Gd2Ni2O5 [Pbam] by r²SCAN+U → heat of formation -2.50 eV atom⁻¹
CrTaO4 [I41md] by r2SCAN → heat of formation -2.83 eV atom⁻¹
Zn2AuGaSe4 [Amm2] by PBEsol → heat of formation -0.41 eV atom⁻¹
MnSn2 [I4/mcm] by LDA → heat of formation 0.04 eV atom⁻¹; vs expt.: formation enthalpy = -27.4 kJ/mol (tetragonal, 298 K)